NiAgCuIn (Pmmm, No. 47) by SevenNet-0 (machine-learned potential) -> volume of the unit cell (4 atoms) 61.08 Å³
A15 V₃Ir by OFR2 -> volume of the unit cell 106.4 Å³, number of formula units Z 2, volume per atom 13.30 Å³